First-principles data

Compound	Space group	Case	Theory	Remark	Result	experimental value
tetragonal AgAlSe2	P-4m2	-	r2SCAN+rVV10 and r2SCAN	signs depend on the cell's orientation	piezoelectric coefficient d15 -8.3 pC/N; piezoelectric coefficient d31 -2.2 pC/N	-
orthorhombic OSSrZn	P2_12_12_1	-	r²SCAN	-	energy separation between the two highest valence bands 0.00 eV	-
cubic BaSnO3	Pm-3m	Ag substituting for Sn, 1 in 7	DD-RSH-CAM	doubtful	calculated largest spacing between adjacent energy levels near the Fermi level 1.193 eV	BaSnO3 (cubic perovskite, Pm-3m): band gap = 2.99 eV (single crystal, 298 K, indirect, melt-grown, undoped, optical absorption)
tetragonal AsBeLi	P4/nmm	+1.5% biaxial strain in the (100) plane	DFT-LDA	-	energy difference ΔE with respect to the unstrained lattice 2.829 meV/atom; average in-plane normal stress (+ tensile, − compressive) 2.215 GPa	-
C8H20N2NiO6	P21/c	-	r2SCAN+rVV10	-	μ_0M_s 0.078 T	-
rhombohedral MoO3	R3c	-	r²SCAN	-	powder SHG coefficient 34.1 pm/V; max. d_SHG (all polarizations parallel) 45.0 pm/V; Miller's ratio 0.452 pm/V	-
tetragonal Ag2CdS4V	I-4	-	AM05	doubtful: it includes the strain energy of another functional's geometry	enthalpy of formation -0.37 eV per atom	-
rhombohedral InMg2O6Os	R3	-	r²SCAN	-	total magnetic moment per atom 0.00 μB/atom	-
tetragonal InSn3	I4/mmm	-	r²SCAN	-	enthalpy of formation 0.17 eV per atom	-
CaPd3O4	Pm-3n	neutral O vacancy	r²SCAN	-	vacancy-induced change in total magnetic moment 0.00 μB	-
tetragonal Cr4KO8	I4/m	Fe at the Cr position, 25% Fe	r²SCAN	-	a-axis lattice constant 9.681 Å; cell length c 2.932 Å	-
tetragonal Ag2CuSe4Sn	I-4	-	GGA-PBEsol	-	density of states within about 0.2 eV of the Fermi energy 0.560 states/eV per atom; G_Hill 13.42 GPa; Young's modulus E in the Hill approximation 37.52 GPa; stiffness matrix element C11 72.06 GPa; stiffness matrix element C12 57.63 GPa; stiffness matrix element C13 55.52 GPa	-